r2SCAN gives La2OSeF2 in P63/m an average LO phonon energy of 44 meV.
r2SCAN predicts that Rb2Rh(CO3)2 in C2/m has a nearest-neighbour bond length d(C–O) of 1.25 angstrom, a nearest-neighbour bond length d(Rh–O) of 2.04 angstrom and a nearest-neighbour bond length d(Rb–O) of 2.85 angstrom.
r2SCAN gives Tl2Pb2TeO6 in C2/m an electron effective mass along b of 0.57 m0, an electron effective mass in a direction tilted 18 degrees from the perpendicular to the ab plane of 0.77 m0 and an effective electron mass at 18° to the a direction of 0.81 m0.
r2SCAN + SOC predicts that PdTeO3 in P21/m has a spin splitting ΔEVB of 0.00 meV, a valence-band spin-splitting strength αv of 0.00 eV Å, a spin-orbit-induced spin splitting in the conduction band of 0.00 meV and a coefficient α of the linear-in-k spin splitting in the conduction band of 0.00 eV Å.
r2SCAN predicts that Nb2Ga3Al4 in C2/m has a 450 nm reflectance of 56 %, a 550 nm reflectance of 55 %, a 633 nm reflectance of 53 % and a 650 nm reflectance of 53 %.
r2SCAN gives the (0001) surface of ScGeS3 in R-3 a surface ionization potential (IP) of 6.58 eV.
r2SCAN predicts that SrZnAl3 in Cmcm has a ⟨ε2^inter⟩ (800–2500 nm) of 24.
HSE06 gives NaCu3Hf2O6 in C2/m a calculated smallest direct gap of 3.69 eV.
r2SCAN gives Sc2PtCu2AuAl2 in P-4m2 a nearest-neighbour bond length d(Cu–Al) of 2.71 angstrom, a nearest-neighbour bond length d(Pt–Al) of 2.71 angstrom, a nearest-neighbour bond length d(Sc–Cu) of 2.72 angstrom, a nearest-neighbour bond length d(Sc–Pt) of 2.72 angstrom and a nearest-neighbour bond length d(Sc–Au) of 2.75 angstrom.
r2SCAN predicts that ferroelectric RbH2PO4 in Fdd2 has a Fröhlich polaron constant α of conduction electrons of 3.37, a binding energy of the electron polaron of 208 meV, a polaron-renormalized electron effective mass of 1.0 m0, a Fröhlich coupling constant α for holes of 16.5 and an average LO phonon energy of 59 meV.
SevenNet-l3i5 (machine-learned potential) predicts that MgNi4Ag4 in I4/mmm has a bulk modulus K of 117 GPa.
r2SCAN+U predicts that Ni2Fe3Sb(PO4)6 in R3 has a hull distance of 22 meV atom⁻¹, a ρ_calc of 3.73 g/cc and an E_form (SOC) of -2.114 eV per atom.
r2SCAN predicts that ordered Sr0.5Ca0.5O in I41/amd (temp. 300 K) has a lattice contribution to the thermal conductivity parallel to a of 7.3 W m⁻¹ K⁻¹, a κ_lat (b axis) of 7.3 W m⁻¹ K⁻¹ and a κL along c of 7.2 W m⁻¹ K⁻¹.
r2SCAN predicts that Cu2MnSe4 in Imma has an unscreened plasma frequency of 2.55 eV, a vF,rms of 3.27 ×10⁵ m/s, a bulk resistivity × electron mean free path of 26.1 ×10⁻¹⁶ Ω m², a minimum plasma energy ħω_p of 2.17 eV, a maximum Drude plasma frequency of 2.84 eV and a product of resistivity and electron mean free path along the most favourable axis of 21.6 ×10⁻¹⁶ Ω m².
r2SCAN gives paracostibite CoSbS a ρ_calc of 7.01 g/cc, an energy relative to the most stable decomposition products of -7 meV atom⁻¹ and a cohesive energy (E_coh) of 3.78 eV per atom. As measured, it has a density of 6.9 g/cm³ (parastibite, orthorhombic).
r2SCAN gives PdAuAg2Si6 in P2 a d_avg (Si site to first-shell neighbours) of 2.656 angstrom.